Computed values

MS-PBEl run on PtCaSr2Ba (P4/mmm) finished: unit-cell volume = 222.3 Å³, number of formula units Z = 1
PBEsol run on FeP (C2/m) finished: unit cell volume (Z = 4) = 89.03 Å³
PET-MAD-S 1.6 (machine-learned potential) run on InAl2Nb6C3 (Cm) finished: cell volume = 358.9 Å³, number of atoms in the cell = 24
r2SCAN run on Sc5PS4 (Immm) finished: cell volume (Z = 2) = 358.2 Å³
r²SCAN0 run on InBiBa2Se5 (Cmc21) finished: cell volume V = 1108 Å³, number of atoms in the cell = 36
HSE06+D3 run on N (P63/mmc) (remark: doubtful: two programs disagree under rev-vdW-DF2) finished: volume of the conventional unit cell (4 atoms) = 86.53 Å³
PET-OMAD-S (machine-learned potential) run on WMo3 (Immm) finished: volume of the unit cell = 123.4 Å³, number of formula units Z = 2
r2SCAN run on SnRhAs (P21/c) finished: volume of the conventional unit cell (Z = 4) = 240.2 Å³
r²SCAN+rVV10 run on LiAlPO5H (P-1) finished: unit cell volume (Z = 2) = 159.1 Å³
PBEsol run on Ni4PtFeMn2 (Cmmm) (remark: doubtful: it relaxed to a cell whose proportions differ from the given one's by over 8%) finished: unit-cell volume (16 atoms) = 184.5 Å³, volume per atom = 11.53 Å³
PBEsol run on zinc-blende CaO finished: unit cell volume (Z = 4) = 139.8 Å³
PBEsol run on Sc2Sr2O5 (C2/m) finished: unit cell volume = 260.6 Å³, number of atoms in the cell = 18
LDA run on zinc blende ZnS finished: cell volume = 149.2 Å³, number of atoms in the cell = 8
SevenNet-0 (machine-learned potential) run on PbTi10Si (C2/m) (remark: doubtful: it relaxed to a cell whose proportions differ from the given one's by over 8%) finished: unit-cell volume (Z = 2) = 412.9 Å³
RPBE run on AlK2F5 (P4/mmm) finished: volume of the conventional unit cell (Z = 1) = 142.3 Å³, volume per atom = 17.78 Å³
r2SCAN run on ZrCuZn3 (P21/m) finished: unit cell volume (Z = 2) = 151.6 Å³